{"formula": "Na3BaNiGe", "sg": "P4/nmm", "xc": "DFT-r2SCAN", "⟨ε2^inter⟩ (λ = 800–2500 nm)": 25.2, "spectrally averaged (700–1350 nm) volume-normalised absorption of a small nanosphere in water [μm² per μm³]": 7.0, "spectrally averaged (400–700 nm) volume-normalised absorption of a small nanosphere in water [μm² per μm³]": 65.3}
{"formula": "CsRu2As2", "sg": "I4/mmm", "xc": "DFT-r2SCAN", "⟨ε2^inter⟩ (λ = 800–2500 nm)": 7.4, "spectrally averaged (700–1350 nm) volume-normalised absorption of a small nanosphere in water [μm² per μm³]": 6.3, "spectrally averaged (400–700 nm) volume-normalised absorption of a small nanosphere in water [μm² per μm³]": 13.6}
{"formula": "Na5CaRh2Ge2", "sg": "P4mm", "xc": "DFT-r2SCAN", "⟨ε2^inter⟩ (λ = 800–2500 nm)": 21.6, "spectrally averaged (700–1350 nm) volume-normalised absorption of a small nanosphere in water [μm² per μm³]": 9.5, "spectrally averaged (400–700 nm) volume-normalised absorption of a small nanosphere in water [μm² per μm³]": 45.5}
{"formula": "CaRhIn2", "sg": "Cmcm", "xc": "DFT-r2SCAN", "⟨ε2^inter⟩ (λ = 800–2500 nm)": 29.0, "spectrally averaged (700–1350 nm) volume-normalised absorption of a small nanosphere in water [μm² per μm³]": 5.6, "spectrally averaged (400–700 nm) volume-normalised absorption of a small nanosphere in water [μm² per μm³]": 22.0}
{"formula": "LiRhIn2", "sg": "Fm-3m", "xc": "DFT-r2SCAN", "⟨ε2^inter⟩ (λ = 800–2500 nm)": 9.2, "spectrally averaged (700–1350 nm) volume-normalised absorption of a small nanosphere in water [μm² per μm³]": 8.3, "spectrally averaged (400–700 nm) volume-normalised absorption of a small nanosphere in water [μm² per μm³]": 21.3}
{"formula": "RuIrBe2", "sg": "Fm-3m", "xc": "DFT-r2SCAN", "⟨ε2^inter⟩ (λ = 800–2500 nm)": 18.5, "spectrally averaged (700–1350 nm) volume-normalised absorption of a small nanosphere in water [μm² per μm³]": 0.6, "spectrally averaged (400–700 nm) volume-normalised absorption of a small nanosphere in water [μm² per μm³]": 31.0}
{"formula": "BaPd2Al2", "sg": "I4/mmm", "xc": "DFT-r2SCAN", "⟨ε2^inter⟩ (λ = 800–2500 nm)": 26.2, "spectrally averaged (700–1350 nm) volume-normalised absorption of a small nanosphere in water [μm² per μm³]": 4.7, "spectrally averaged (400–700 nm) volume-normalised absorption of a small nanosphere in water [μm² per μm³]": 40.3}